We ran r2SCAN+rVV10 on amorphous (SiO$_{2}$)$_{0.798}$(Al$_{2}$O$_{3}$)$_{0.093}$(GeO$_{2}$)$_{0.109}$ (remark: a learned potential made the glass; the cells have voids; this method failed its lab check; its conductivities tend to be low) and found that its vibrational thermal conductivity at 600 K in the Allen–Feldman model is 1.03 W m⁻¹ K⁻¹.

When amorphous B$_{52}$H$_{23}$N$_{15}$Si$_{10}$ (2.345 g/cc) is calculated with r2SCAN+rVV10 (remark: a learned potential made the glass; this method failed its lab check; its conductivities tend to be low), the vibrational thermal conductivity at 100 K in the Allen–Feldman model is 0.411 W m⁻¹ K⁻¹, the vibrational thermal conductivity at 150 K in the Allen–Feldman model is 0.651 W m⁻¹ K⁻¹, the vibrational thermal conductivity at 200 K in the Allen–Feldman model is 0.843 W m⁻¹ K⁻¹, the vibrational thermal conductivity at 250 K in the Allen–Feldman model is 0.992 W m⁻¹ K⁻¹, the vibrational thermal conductivity at 400 K in the Allen–Feldman model is 1.26 W m⁻¹ K⁻¹ and the vibrational thermal conductivity at 500 K in the Allen–Feldman model is 1.36 W m⁻¹ K⁻¹.

When amorphous (La$_{2}$O$_{3}$)$_{0.418}$(HfO$_{2}$)$_{0.582}$ is calculated with r2SCAN+rVV10 (remark: a learned potential made the glass; this method failed its lab check; its conductivities tend to be low), the vibrational thermal conductivity at 100 K in the Allen–Feldman model is 0.414 W m⁻¹ K⁻¹, the vibrational thermal conductivity at 150 K in the Allen–Feldman model is 0.550 W m⁻¹ K⁻¹, the vibrational thermal conductivity at 200 K in the Allen–Feldman model is 0.643 W m⁻¹ K⁻¹, the vibrational thermal conductivity at 250 K in the Allen–Feldman model is 0.706 W m⁻¹ K⁻¹, the vibrational thermal conductivity at 400 K in the Allen–Feldman model is 0.798 W m⁻¹ K⁻¹ and the vibrational thermal conductivity at 500 K in the Allen–Feldman model is 0.824 W m⁻¹ K⁻¹.

We ran r2SCAN+rVV10 on amorphous Ge50Te33Se17 (remark: a learned potential made the glass; this method failed its lab check; its conductivities tend to be low) and found that its vibrational thermal conductivity at 600 K in the Allen–Feldman model is 0.188 W m⁻¹ K⁻¹.

When amorphous Al$_{2}$O$_{3}$–SrO–ZrO$_{2}$ (69.5 mol% Al$_{2}$O$_{3}$, 22 mol% SrO, 8.5 mol% ZrO$_{2}$) is calculated with r2SCAN+rVV10 (remark: a learned potential made the glass; this method failed its lab check; its conductivities tend to be low), the vibrational thermal conductivity at 100 K in the Allen–Feldman model is 0.489 W m⁻¹ K⁻¹, the vibrational thermal conductivity at 150 K in the Allen–Feldman model is 0.743 W m⁻¹ K⁻¹, the vibrational thermal conductivity at 200 K in the Allen–Feldman model is 0.934 W m⁻¹ K⁻¹, the vibrational thermal conductivity at 250 K in the Allen–Feldman model is 1.08 W m⁻¹ K⁻¹, the vibrational thermal conductivity at 400 K in the Allen–Feldman model is 1.31 W m⁻¹ K⁻¹ and the vibrational thermal conductivity at 500 K in the Allen–Feldman model is 1.39 W m⁻¹ K⁻¹.

When a-TiO$_{2}$-Nb$_{2}$O$_{5}$-Bi$_{2}$O$_{3}$-SiO$_{2}$ (14.1 mol% Nb$_{2}$O$_{5}$, 8.6 mol% Bi$_{2}$O$_{3}$ and 6.1 mol% SiO$_{2}$, balance TiO$_{2}$) is calculated with r2SCAN+rVV10 (remark: a learned potential made the glass; this method failed its lab check; its conductivities tend to be low), the vibrational thermal conductivity at 600 K in the Allen–Feldman model is 1.11 W m⁻¹ K⁻¹.

When amorphous Si56Al44 oxide is calculated with r2SCAN+rVV10 (remark: a learned potential made the glass; this method failed its lab check; its conductivities tend to be low), the vibrational thermal conductivity at 600 K in the Allen–Feldman model is 1.20 W m⁻¹ K⁻¹.

We ran r2SCAN+rVV10 on amorphous (HfO$_{2}$)$_{0.684}$(Al$_{2}$O$_{3}$)$_{0.316}$ (remark: a learned potential made the glass; this method failed its lab check; its conductivities tend to be low) and found that its vibrational thermal conductivity at 600 K in the Allen–Feldman model is 1.11 W m⁻¹ K⁻¹.

We ran r2SCAN+rVV10 on amorphous Ga$_{6}$As$_{36}$Te$_{58}$ (at.%) (remark: a learned potential made the glass; this method failed its lab check; its conductivities tend to be low) and found that its vibrational thermal conductivity at 600 K in the Allen–Feldman model is 0.140 W m⁻¹ K⁻¹.

We ran r2SCAN+rVV10 on amorphous N$_{52}$Si$_{48}$ (2.539 g/cc) (remark: a learned potential made the glass; this method failed its lab check; its conductivities tend to be low) and found that its vibrational thermal conductivity at 100 K in the Allen–Feldman model is 0.426 W m⁻¹ K⁻¹, its vibrational thermal conductivity at 150 K in the Allen–Feldman model is 0.667 W m⁻¹ K⁻¹, its vibrational thermal conductivity at 200 K in the Allen–Feldman model is 0.845 W m⁻¹ K⁻¹, its vibrational thermal conductivity at 250 K in the Allen–Feldman model is 0.974 W m⁻¹ K⁻¹, its vibrational thermal conductivity at 400 K in the Allen–Feldman model is 1.19 W m⁻¹ K⁻¹ and its vibrational thermal conductivity at 500 K in the Allen–Feldman model is 1.26 W m⁻¹ K⁻¹.

We ran r2SCAN+rVV10 on amorphous B$_{18}$C$_{5}$H$_{40}$Si$_{37}$ (1.777 g/cc) (remark: a learned potential made the glass; the alloy has partly unmixed; this method failed its lab check; its conductivities tend to be low) and found that its vibrational thermal conductivity at 100 K in the Allen–Feldman model is 0.285 W m⁻¹ K⁻¹, its vibrational thermal conductivity at 150 K in the Allen–Feldman model is 0.358 W m⁻¹ K⁻¹, its vibrational thermal conductivity at 200 K in the Allen–Feldman model is 0.399 W m⁻¹ K⁻¹, its vibrational thermal conductivity at 250 K in the Allen–Feldman model is 0.425 W m⁻¹ K⁻¹, its vibrational thermal conductivity at 400 K in the Allen–Feldman model is 0.460 W m⁻¹ K⁻¹ and its vibrational thermal conductivity at 500 K in the Allen–Feldman model is 0.470 W m⁻¹ K⁻¹.

We ran r2SCAN+rVV10 on amorphous Ge$_{47}$Se$_{53}$ (at.%) (remark: a learned potential made the glass; this method failed its lab check; its conductivities tend to be low) and found that its vibrational thermal conductivity at 100 K in the Allen–Feldman model is 0.173 W m⁻¹ K⁻¹, its vibrational thermal conductivity at 150 K in the Allen–Feldman model is 0.186 W m⁻¹ K⁻¹, its vibrational thermal conductivity at 200 K in the Allen–Feldman model is 0.192 W m⁻¹ K⁻¹, its vibrational thermal conductivity at 250 K in the Allen–Feldman model is 0.194 W m⁻¹ K⁻¹, its vibrational thermal conductivity at 400 K in the Allen–Feldman model is 0.197 W m⁻¹ K⁻¹ and its vibrational thermal conductivity at 500 K in the Allen–Feldman model is 0.198 W m⁻¹ K⁻¹.

We ran r2SCAN+rVV10 on amorphous (HfO$_{2}$)$_{0.526}$(Al$_{2}$O$_{3}$)$_{0.143}$(ZrO$_{2}$)$_{0.194}$(SiO$_{2}$)$_{0.137}$ (remark: a learned potential made the glass; this method failed its lab check; its conductivities tend to be low) and found that its vibrational thermal conductivity at 100 K in the Allen–Feldman model is 0.396 W m⁻¹ K⁻¹, its vibrational thermal conductivity at 150 K in the Allen–Feldman model is 0.568 W m⁻¹ K⁻¹, its vibrational thermal conductivity at 200 K in the Allen–Feldman model is 0.700 W m⁻¹ K⁻¹, its vibrational thermal conductivity at 250 K in the Allen–Feldman model is 0.798 W m⁻¹ K⁻¹, its vibrational thermal conductivity at 400 K in the Allen–Feldman model is 0.960 W m⁻¹ K⁻¹ and its vibrational thermal conductivity at 500 K in the Allen–Feldman model is 1.01 W m⁻¹ K⁻¹.

When amorphous Y$_{0.38}$Al$_{0.34}$Hf$_{0.28}$O$_{0.75}$N$_{0.59}$ is calculated with r2SCAN+rVV10 (remark: a learned potential made the glass; this method failed its lab check; its conductivities tend to be low), the vibrational thermal conductivity at 100 K in the Allen–Feldman model is 0.388 W m⁻¹ K⁻¹, the vibrational thermal conductivity at 150 K in the Allen–Feldman model is 0.539 W m⁻¹ K⁻¹, the vibrational thermal conductivity at 200 K in the Allen–Feldman model is 0.654 W m⁻¹ K⁻¹, the vibrational thermal conductivity at 250 K in the Allen–Feldman model is 0.738 W m⁻¹ K⁻¹, the vibrational thermal conductivity at 400 K in the Allen–Feldman model is 0.875 W m⁻¹ K⁻¹ and the vibrational thermal conductivity at 500 K in the Allen–Feldman model is 0.918 W m⁻¹ K⁻¹.

We ran r2SCAN+rVV10 on amorphous C$_{34}$H$_{17}$N$_{19}$Si$_{30}$ (2.119 g/cc) (remark: a learned potential made the glass; this method failed its lab check; its conductivities tend to be low) and found that its vibrational thermal conductivity at 600 K in the Allen–Feldman model is 0.982 W m⁻¹ K⁻¹.

When amorphous C$_{70}$H$_{30}$ (1.951 g/cc) is calculated with r2SCAN+rVV10 (remark: a learned potential made the glass; this method failed its lab check; its conductivities tend to be low), the vibrational thermal conductivity at 100 K in the Allen–Feldman model is 0.405 W m⁻¹ K⁻¹, the vibrational thermal conductivity at 150 K in the Allen–Feldman model is 0.674 W m⁻¹ K⁻¹, the vibrational thermal conductivity at 200 K in the Allen–Feldman model is 0.922 W m⁻¹ K⁻¹, the vibrational thermal conductivity at 250 K in the Allen–Feldman model is 1.14 W m⁻¹ K⁻¹, the vibrational thermal conductivity at 400 K in the Allen–Feldman model is 1.60 W m⁻¹ K⁻¹ and the vibrational thermal conductivity at 500 K in the Allen–Feldman model is 1.80 W m⁻¹ K⁻¹.

We ran r2SCAN+rVV10 on amorphous Si50Al29Hf21 oxide (remark: a learned potential made the glass; this method failed its lab check; its conductivities tend to be low) and found that its vibrational thermal conductivity at 100 K in the Allen–Feldman model is 0.353 W m⁻¹ K⁻¹, its vibrational thermal conductivity at 150 K in the Allen–Feldman model is 0.498 W m⁻¹ K⁻¹, its vibrational thermal conductivity at 200 K in the Allen–Feldman model is 0.606 W m⁻¹ K⁻¹, its vibrational thermal conductivity at 250 K in the Allen–Feldman model is 0.686 W m⁻¹ K⁻¹, its vibrational thermal conductivity at 400 K in the Allen–Feldman model is 0.831 W m⁻¹ K⁻¹ and its vibrational thermal conductivity at 500 K in the Allen–Feldman model is 0.883 W m⁻¹ K⁻¹.

We ran r2SCAN+rVV10 on amorphous (SiO$_{2}$)$_{0.714}$(Al$_{2}$O$_{3}$)$_{0.099}$(TiO$_{2}$)$_{0.121}$(ZrO$_{2}$)$_{0.066}$ (remark: a learned potential made the glass; this method failed its lab check; its conductivities tend to be low) and found that its vibrational thermal conductivity at 600 K in the Allen–Feldman model is 1.04 W m⁻¹ K⁻¹.

When amorphous (SiO$_{2}$)$_{0.754}$(Al$_{2}$O$_{3}$)$_{0.093}$(CaO)$_{0.153}$ is calculated with r2SCAN+rVV10 (remark: a learned potential made the glass; this method failed its lab check; its conductivities tend to be low), the vibrational thermal conductivity at 600 K in the Allen–Feldman model is 1.13 W m⁻¹ K⁻¹.

We ran r2SCAN+rVV10 on amorphous Ta66Bi14La12Zr8 oxide (remark: a learned potential made the glass; this method failed its lab check; its conductivities tend to be low) and found that its vibrational thermal conductivity at 100 K in the Allen–Feldman model is 0.353 W m⁻¹ K⁻¹, its vibrational thermal conductivity at 150 K in the Allen–Feldman model is 0.474 W m⁻¹ K⁻¹, its vibrational thermal conductivity at 200 K in the Allen–Feldman model is 0.561 W m⁻¹ K⁻¹, its vibrational thermal conductivity at 250 K in the Allen–Feldman model is 0.625 W m⁻¹ K⁻¹, its vibrational thermal conductivity at 400 K in the Allen–Feldman model is 0.732 W m⁻¹ K⁻¹ and its vibrational thermal conductivity at 500 K in the Allen–Feldman model is 0.766 W m⁻¹ K⁻¹.

We ran r2SCAN+rVV10 on amorphous Al53B26Na12Si9 oxide (remark: a learned potential made the glass; this method failed its lab check; its conductivities tend to be low) and found that its vibrational thermal conductivity at 100 K in the Allen–Feldman model is 0.430 W m⁻¹ K⁻¹, its vibrational thermal conductivity at 150 K in the Allen–Feldman model is 0.617 W m⁻¹ K⁻¹, its vibrational thermal conductivity at 200 K in the Allen–Feldman model is 0.751 W m⁻¹ K⁻¹, its vibrational thermal conductivity at 250 K in the Allen–Feldman model is 0.848 W m⁻¹ K⁻¹, its vibrational thermal conductivity at 400 K in the Allen–Feldman model is 1.01 W m⁻¹ K⁻¹ and its vibrational thermal conductivity at 500 K in the Allen–Feldman model is 1.07 W m⁻¹ K⁻¹.

We ran r2SCAN+rVV10 on amorphous Ge15P12Se73 (remark: a learned potential made the glass; this method failed its lab check; its conductivities tend to be low) and found that its vibrational thermal conductivity at 600 K in the Allen–Feldman model is 0.141 W m⁻¹ K⁻¹.

We ran r2SCAN+rVV10 on amorphous Sn39Al31Ga30 oxide (remark: a learned potential made the glass; this method failed its lab check; its conductivities tend to be low) and found that its vibrational thermal conductivity at 600 K in the Allen–Feldman model is 1.03 W m⁻¹ K⁻¹.

When amorphous Ag$_{15}$Ge$_{9}$Te$_{56}$S$_{20}$ (at.%) is calculated with r2SCAN+rVV10 (remark: a learned potential made the glass; this method failed its lab check; its conductivities tend to be low), the vibrational thermal conductivity at 100 K in the Allen–Feldman model is 0.141 W m⁻¹ K⁻¹, the vibrational thermal conductivity at 150 K in the Allen–Feldman model is 0.147 W m⁻¹ K⁻¹, the vibrational thermal conductivity at 200 K in the Allen–Feldman model is 0.150 W m⁻¹ K⁻¹, the vibrational thermal conductivity at 250 K in the Allen–Feldman model is 0.151 W m⁻¹ K⁻¹, the vibrational thermal conductivity at 400 K in the Allen–Feldman model is 0.152 W m⁻¹ K⁻¹ and the vibrational thermal conductivity at 500 K in the Allen–Feldman model is 0.153 W m⁻¹ K⁻¹.

We ran r2SCAN+rVV10 on amorphous Sb22Ge20Se43S15 (remark: a learned potential made the glass; this method failed its lab check; its conductivities tend to be low) and found that its vibrational thermal conductivity at 100 K in the Allen–Feldman model is 0.145 W m⁻¹ K⁻¹, its vibrational thermal conductivity at 150 K in the Allen–Feldman model is 0.155 W m⁻¹ K⁻¹, its vibrational thermal conductivity at 200 K in the Allen–Feldman model is 0.159 W m⁻¹ K⁻¹, its vibrational thermal conductivity at 250 K in the Allen–Feldman model is 0.161 W m⁻¹ K⁻¹, its vibrational thermal conductivity at 400 K in the Allen–Feldman model is 0.163 W m⁻¹ K⁻¹ and its vibrational thermal conductivity at 500 K in the Allen–Feldman model is 0.164 W m⁻¹ K⁻¹.

When amorphous (SiO$_{2}$)$_{0.754}$(P$_{2}$O$_{5}$)$_{0.093}$(CaO)$_{0.153}$ is calculated with r2SCAN+rVV10 (remark: a learned potential made the glass; this method failed its lab check; its conductivities tend to be low), the vibrational thermal conductivity at 100 K in the Allen–Feldman model is 0.432 W m⁻¹ K⁻¹, the vibrational thermal conductivity at 150 K in the Allen–Feldman model is 0.587 W m⁻¹ K⁻¹, the vibrational thermal conductivity at 200 K in the Allen–Feldman model is 0.693 W m⁻¹ K⁻¹, the vibrational thermal conductivity at 250 K in the Allen–Feldman model is 0.769 W m⁻¹ K⁻¹, the vibrational thermal conductivity at 400 K in the Allen–Feldman model is 0.907 W m⁻¹ K⁻¹ and the vibrational thermal conductivity at 500 K in the Allen–Feldman model is 0.958 W m⁻¹ K⁻¹.

We ran r2SCAN+rVV10 on amorphous SnO$_{2}$–Ga$_{2}$O$_{3}$–In$_{2}$O$_{3}$ (60.1 mol% SnO$_{2}$, 25.2 mol% Ga$_{2}$O$_{3}$, 14.7 mol% In$_{2}$O$_{3}$) (remark: a learned potential made the glass; this method failed its lab check; its conductivities tend to be low) and found that its vibrational thermal conductivity at 100 K in the Allen–Feldman model is 0.443 W m⁻¹ K⁻¹, its vibrational thermal conductivity at 150 K in the Allen–Feldman model is 0.590 W m⁻¹ K⁻¹, its vibrational thermal conductivity at 200 K in the Allen–Feldman model is 0.692 W m⁻¹ K⁻¹, its vibrational thermal conductivity at 250 K in the Allen–Feldman model is 0.764 W m⁻¹ K⁻¹, its vibrational thermal conductivity at 400 K in the Allen–Feldman model is 0.877 W m⁻¹ K⁻¹ and its vibrational thermal conductivity at 500 K in the Allen–Feldman model is 0.912 W m⁻¹ K⁻¹.

When amorphous Zn44In30Ga26 oxide is calculated with r2SCAN+rVV10 (remark: a learned potential made the glass; this method failed its lab check; its conductivities tend to be low), the vibrational thermal conductivity at 100 K in the Allen–Feldman model is 0.459 W m⁻¹ K⁻¹, the vibrational thermal conductivity at 150 K in the Allen–Feldman model is 0.594 W m⁻¹ K⁻¹, the vibrational thermal conductivity at 200 K in the Allen–Feldman model is 0.684 W m⁻¹ K⁻¹, the vibrational thermal conductivity at 250 K in the Allen–Feldman model is 0.745 W m⁻¹ K⁻¹, the vibrational thermal conductivity at 400 K in the Allen–Feldman model is 0.837 W m⁻¹ K⁻¹ and the vibrational thermal conductivity at 500 K in the Allen–Feldman model is 0.864 W m⁻¹ K⁻¹.

We ran r2SCAN+rVV10 on amorphous (SiO$_{2}$)$_{0.768}$(P$_{2}$O$_{5}$)$_{0.081}$(ZrO$_{2}$)$_{0.151}$ (remark: a learned potential made the glass; this method failed its lab check; its conductivities tend to be low) and found that its vibrational thermal conductivity at 100 K in the Allen–Feldman model is 0.424 W m⁻¹ K⁻¹, its vibrational thermal conductivity at 150 K in the Allen–Feldman model is 0.572 W m⁻¹ K⁻¹, its vibrational thermal conductivity at 200 K in the Allen–Feldman model is 0.672 W m⁻¹ K⁻¹, its vibrational thermal conductivity at 250 K in the Allen–Feldman model is 0.745 W m⁻¹ K⁻¹, its vibrational thermal conductivity at 400 K in the Allen–Feldman model is 0.879 W m⁻¹ K⁻¹ and its vibrational thermal conductivity at 500 K in the Allen–Feldman model is 0.930 W m⁻¹ K⁻¹.

When amorphous Sb58Ge5S37 is calculated with r2SCAN+rVV10 (remark: a learned potential made the glass; this method failed its lab check; its conductivities tend to be low), the vibrational thermal conductivity at 100 K in the Allen–Feldman model is 0.145 W m⁻¹ K⁻¹, the vibrational thermal conductivity at 150 K in the Allen–Feldman model is 0.155 W m⁻¹ K⁻¹, the vibrational thermal conductivity at 200 K in the Allen–Feldman model is 0.159 W m⁻¹ K⁻¹, the vibrational thermal conductivity at 250 K in the Allen–Feldman model is 0.161 W m⁻¹ K⁻¹, the vibrational thermal conductivity at 400 K in the Allen–Feldman model is 0.164 W m⁻¹ K⁻¹ and the vibrational thermal conductivity at 500 K in the Allen–Feldman model is 0.165 W m⁻¹ K⁻¹.

When amorphous As35Ge15Se50 is calculated with r2SCAN+rVV10 (remark: a learned potential made the glass; this method failed its lab check; its conductivities tend to be low), the vibrational thermal conductivity at 600 K in the Allen–Feldman model is 0.155 W m⁻¹ K⁻¹.

When amorphous As$_{13}$Te$_{31}$Se$_{56}$ (at.%) is calculated with r2SCAN+rVV10 (remark: a learned potential made the glass; this method failed its lab check; its conductivities tend to be low), the vibrational thermal conductivity at 100 K in the Allen–Feldman model is 0.127 W m⁻¹ K⁻¹, the vibrational thermal conductivity at 150 K in the Allen–Feldman model is 0.132 W m⁻¹ K⁻¹, the vibrational thermal conductivity at 200 K in the Allen–Feldman model is 0.134 W m⁻¹ K⁻¹, the vibrational thermal conductivity at 250 K in the Allen–Feldman model is 0.135 W m⁻¹ K⁻¹, the vibrational thermal conductivity at 400 K in the Allen–Feldman model is 0.136 W m⁻¹ K⁻¹ and the vibrational thermal conductivity at 500 K in the Allen–Feldman model is 0.136 W m⁻¹ K⁻¹.